First-principles data

Compound & Symmetry & Method & Result \\
\hline
orthorhombic HfBa$_{2}$Se$_{3}$S & Immm & r²SCAN+rVV10 & c-axis hole effective mass 0.49 m_e; hole effective mass along the b axis 1.2 m_e; hole effective mass along the a axis 1.7 m_e \\
orthorhombic RbLiB$_{2}$H$_{8}$ & Cmc2$_{1}$ & r²SCAN shifted to the HSE06 gap & long-wavelength refractive index 1.56; electronic dielectric constant 2.44; refractive index at a wavelength of 589 nm 1.58; Δn (long-wavelength limit) 0.011; Δn at 589 nm 0.012; Abbe number 50 \\